AgCo₄Se₈Zn [#216] | DFT (r2SCAN) | formation enthalpy: -0.4 eV/atom
rutile GeO₂ [#136], Br on the O site, 1 in every 16 substituted | optB86b-vdW (remark: doubtful: it includes the strain energy of another functional's geometry) | substitutional energy: 6.0 eV